Sc2ZrTiN4 in P2/m, monoclinic by r2SCAN meta-GGA => shear modulus 181 GPa, Young's modulus 435 GPa, Poisson ratio 0.20, density 5.36 g/cm³, hydrostatic bulk modulus 243 GPa, universal anisotropy index 0.01